Calculated properties

Q: What does r2SCAN give for Hf4Mn3Rh (P2/m)?
A: The conventional cell volume is 140.5 Å³ and the number of atoms in the cell is 8.

Task: estimate the PBE result for OH3F (R3m).
Answer: conventional cell volume (hexagonal axes) 142.3 Å³ and number of formula units Z 3

Q: What does PBEsol give for Mg4Pd2SnGe (P-6m2)?
A: The conventional cell volume is 149.0 Å³ and the number of atoms in the cell is 8.

Q: What does HSE06 give for NiPt3Cu8 (P-3m1)?
A: The conventional cell volume (12 atoms) is 153.5 Å³.

Q: What does PET-OMat-S (machine-learned potential) give for La3ScBr3 (Pm-3m)?
A: The conventional cell volume (Z = 1) is 241.1 Å³.

Task: estimate the r²SCAN+rVV10 result for C5H8N6OS2 (P-1).
Answer: conventional cell volume 466.8 Å³ and number of formula units Z 2

Q: What does PBEsol give for Ba2SrIn2P4 (C2/m)?
A: The conventional cell volume is 488.5 Å³, the number of atoms in the cell is 18 and the volume per atom is 27.14 Å³.

Q: What does optPBE-vdW give for A15 V3Ga?
A: The conventional cell volume (Z = 2) is 109.8 Å³.

Q: What does r2SCAN give for Ba6Al5N (R-3c)?
A: The conventional cell volume (hexagonal axes) is 2413 Å³ and the number of formula units Z is 6.

Q: What does r²SCAN+SOC give for BaMg2AgAl (I4mm)?
A: The conventional cell volume is 270.7 Å³ and the number of formula units Z is 2.

Q: What does r²SCAN+rVV10 give for CuPO3 (Pbcm)?
A: The conventional cell volume (Z = 4) is 253.0 Å³.

Task: estimate the PBE result for YLuAl2O6 (Pmma).
Answer: conventional cell volume 205.0 Å³, number of formula units Z 2 and volume per atom 10.25 Å³

Task: estimate the PET-OMat-S (machine-learned potential) result for Mn2Fe2PtNi3 (C2/m).
Answer: conventional cell volume (16 atoms) 196.9 Å³

Task: estimate the r²SCAN+rVV10 result for ScGaSb2 (P3m1).
Answer: conventional cell volume (4 atoms) 110.4 Å³

Task: estimate the r2SCAN result for SrNiO3 (R-3m).
Answer: conventional cell volume (hexagonal axes) 164.4 Å³ and number of formula units Z 3

Task: estimate the r²SCAN+rVV10 result for Y3InO6 (R-3).
Answer: conventional cell volume (hexagonal axes, 60 atoms) 861.6 Å³

Q: What does r²SCAN+rVV10 give for Ni3UO6 (R-3)?
A: The conventional cell volume (hexagonal axes) is 339.0 Å³ and the number of formula units Z is 3.

Q: What does r²SCAN+U give for Fe2V2O7 (C2/c)?
A: The conventional cell volume (Z = 4) is 598.4 Å³.

Task: estimate the HSE06 result for MgZn5Se2Te4 (P3m1).
Answer: conventional cell volume 332.4 Å³ and number of atoms in the cell 12

Q: What does PET-OMat-S (machine-learned potential) give for HoFe3BC (P6_3/mmc)?
A: The conventional cell volume (Z = 2) is 126.7 Å³.

Q: What does PBEsol give for InTaO4 (Cmcm)?
A: The conventional cell volume (24 atoms) is 354.8 Å³.

Task: estimate the r2SCAN result for Ra2SrAl2As4 (C2/m).
Answer: conventional cell volume (Z = 2) 532.1 Å³

Task: estimate the SevenNet-0 (machine-learned potential) result for ScInGaAlO6 (R3).
Answer: conventional cell volume (hexagonal axes) 322.0 Å³ and number of atoms in the cell 30

Q: What does MACE-MPA-0 (machine-learned potential) give for ScInGaAlN4 (P2/m)?
A: The conventional cell volume is 85.23 Å³ and the number of formula units Z is 1.